Computed values

At the r2SCAN+U+rVV10 level, hexagonal FeInO3 shows a magnetisation with spins free to turn of 0.00 T and a net moment per magnetic atom with spins free to turn of 0.00 μB.